Computed values

[WC] Hg3SeTe2 in C222: volume of the conventional unit cell (Z = 4) = 806.3 Å³
[PBE+D3(BJ)] cubic Al4Sb3P in P-43m, No. 215: volume of the conventional unit cell (8 atoms) = 213.8 Å³, volume per atom = 26.73 Å³
[r²SCAN] LiAgIn2SeS3 in P1: volume of the conventional unit cell = 196.3 Å³, number of formula units Z = 1
[PET-OMAD-S (machine-learned potential)] rhombohedral InGa4Sb5 in R3m, No. 160: volume of the conventional unit cell (hexagonal axes) = 891.3 Å³, number of formula units Z = 3
[rVV10] trigonal Se in P3121 (remark: doubtful: it relaxed to a cell whose proportions differ from the given one's by over 8%): volume of the conventional unit cell (3 atoms) = 80.29 Å³, volume per atom = 26.76 Å³
[SevenNet-0 (machine-learned potential)] K2HgSiTe4 in I-42m: volume of the conventional unit cell (16 atoms) = 559.9 Å³
[rev-vdW-DF2] trigonal TiMoSTe3 in P3m1, No. 156: volume of the conventional unit cell = 146.9 Å³, number of formula units Z = 1
[PET-OMat-S (machine-learned potential)] chalcopyrite-type ZnSnP2: volume of the conventional unit cell (Z = 4) = 371.5 Å³
[r²SCAN] orthorhombic InAlF4 in Pmc2_1, No. 26: volume of the conventional unit cell = 168.8 Å³, number of formula units Z = 2, volume per atom = 14.07 Å³
[HSE] orthorhombic TiNb2WP4 in Pmm2, No. 25: volume of the conventional unit cell (8 atoms) = 120.6 Å³
[r²SCAN] La2Au3ZnGa4 in P-4m2: volume of the conventional unit cell = 205.4 Å³, number of atoms in the cell = 10
[r2SCAN+rVV10] tetragonal NiSn3As4 in I-42m, No. 121: volume of the conventional unit cell (16 atoms) = 411.0 Å³
[MEAM (force field)] cubic FeCo7 in Fm-3m, No. 225: volume of the conventional unit cell (32 atoms) = 358.2 Å³
[r²SCAN] rhombohedral LaPdAuZn in R3m, No. 160: volume of the conventional unit cell (hexagonal axes) = 257.0 Å³, number of formula units Z = 3, volume per atom = 21.42 Å³
[GGA-PBEsol] tetragonal MgHg2Zn2Se5 in I-4m2, No. 119: volume of the conventional unit cell (20 atoms) = 511.1 Å³
[PW91] trigonal Pb3Ge2Si in P3m1, No. 156: volume of the conventional unit cell (6 atoms) = 199.6 Å³
[GGA-PBE] orthorhombic LaMnSi2 in Cmcm, No. 63: volume of the conventional unit cell (16 atoms) = 296.9 Å³
[GGA-PBE] YAuSn in P63mc: volume of the conventional unit cell (Z = 2) = 143.1 Å³, volume per atom = 23.85 Å³
[r²SCAN] cubic ZrMo3 in Pm-3n, No. 223: volume of the conventional unit cell = 138.8 Å³, number of formula units Z = 2, volume per atom = 17.35 Å³
[r²SCAN] orthorhombic Rb4Au4SeS3 in Imm2, No. 44: volume of the conventional unit cell (24 atoms) = 742.0 Å³
[HSE] tetragonal LaDy2BiThO4Te in P4mm, No. 99: volume of the conventional unit cell (10 atoms) = 204.7 Å³
[GGA-PBEsol] SrZn2N2 in P-3m1: volume of the conventional unit cell (Z = 1) = 66.25 Å³
[r2SCAN+D3(BJ)] rhombohedral TaSe2 in R-3m, No. 166: volume of the conventional unit cell (hexagonal axes) = 201.7 Å³, number of formula units Z = 3, volume per atom = 22.41 Å³
[GGA-PBEsol] monoclinic Ti3Co2Ni in C2/c, No. 15: volume of the conventional unit cell (Z = 4) = 311.1 Å³
[Tersoff (force field)] cubic Si7Ge in P-43m, No. 215: volume of the conventional unit cell = 162.7 Å³, number of atoms in the cell = 8
[MACE-MPA-0 (machine-learned potential)] monoclinic Hf2ZrNiSi4 in Pm, No. 6: volume of the conventional unit cell (8 atoms) = 129.7 Å³, volume per atom = 16.21 Å³
[r²SCAN] orthorhombic Mg14VGa in Amm2, No. 38: volume of the conventional unit cell = 683.5 Å³, number of atoms in the cell = 32
[GAM] rhombohedral Cd4HgSe2Te3 in R3m, No. 160: volume of the conventional unit cell (hexagonal axes, 30 atoms) = 1076 Å³, volume per atom = 35.87 Å³
[MACE-MPA-0 (machine-learned potential)] monoclinic Ni2InSb in P2_1, No. 4: volume of the conventional unit cell = 133.4 Å³, number of atoms in the cell = 8
[MACE-MPA-0 (machine-learned potential)] rhombohedral Rb2MgC2O6 in R-3m, No. 166: volume of the conventional unit cell (hexagonal axes) = 460.2 Å³, number of formula units Z = 3, volume per atom = 13.95 Å³
[r2SCAN+rVV10] triclinic AgAlBr2Cl2 in P1, No. 1: volume of the conventional unit cell (6 atoms) = 172.9 Å³
[r2SCAN+SOC] rhombohedral ZrHfC2 in R-3m, No. 166: volume of the conventional unit cell (hexagonal axes) = 153.1 Å³, number of formula units Z = 3